{"compound": "La5YMg6", "space_group": "#65", "method": "r2SCAN", "ρλ product along the least favorable axis [×10⁻¹⁶ Ω m²]": 27.2, "transport spin polarization [%]": -5}
{"compound": "Ca2PdAuN", "space_group": "#123", "method": "r2SCAN", "ρλ product along the least favorable axis [×10⁻¹⁶ Ω m²]": 48.9}
{"compound": "AgRh2F12", "space_group": "#2", "method": "r2SCAN+rVV10", "ρλ product along the least favorable axis [×10⁻¹⁶ Ω m²]": 764, "transport spin polarization [%]": -100}
{"compound": "Mn2FeO5", "space_group": "#63", "method": "r2SCAN+U", "ρλ product along the least favorable axis [×10⁻¹⁶ Ω m²]": 737, "transport spin polarization [%]": 100}
{"compound": "ScZrCr4", "space_group": "#119", "method": "r2SCAN", "ρλ product along the least favorable axis [×10⁻¹⁶ Ω m²]": 24.1}
{"compound": "Ba2Pd4Sb3P", "space_group": "#115", "method": "r2SCAN", "ρλ product along the least favorable axis [×10⁻¹⁶ Ω m²]": 95.3}
{"compound": "Mg5TiIn2", "space_group": "#38", "method": "r2SCAN", "ρλ product along the least favorable axis [×10⁻¹⁶ Ω m²]": 30.6}
{"compound": "Y8CuAg2", "space_group": "#12", "method": "r2SCAN", "ρλ product along the least favorable axis [×10⁻¹⁶ Ω m²]": 33.8, "transport spin polarization [%]": 2}
{"compound": "Pd3Ag4Au2", "space_group": "#12", "method": "r2SCAN", "ρλ product along the least favorable axis [×10⁻¹⁶ Ω m²]": 17.9}
{"compound": "Ti6PtSb2", "space_group": "#189", "method": "r2SCAN", "ρλ product along the least favorable axis [×10⁻¹⁶ Ω m²]": 57.6}
{"compound": "ScZr3P4", "space_group": "#13", "method": "r2SCAN", "ρλ product along the least favorable axis [×10⁻¹⁶ Ω m²]": 19.3}
{"compound": "ThCr2Si2-type BaRu2As2", "space_group": "#139", "method": "r2SCAN", "ρλ product along the least favorable axis [×10⁻¹⁶ Ω m²]": 38.5}
{"compound": "CePd2Ga3", "space_group": "#191", "method": "r2SCAN", "ρλ product along the least favorable axis [×10⁻¹⁶ Ω m²]": 16.8}
{"compound": "LuNiB4", "space_group": "#55", "method": "r2SCAN", "ρλ product along the least favorable axis [×10⁻¹⁶ Ω m²]": 35.4}
{"compound": "Sr2Pt7", "space_group": "#166", "method": "r2SCAN", "ρλ product along the least favorable axis [×10⁻¹⁶ Ω m²]": 31.1}
{"compound": "Sr2MgZn5", "space_group": "Cmcm", "method": "r2SCAN", "ρλ product along the least favorable axis [×10⁻¹⁶ Ω m²]": 26.3}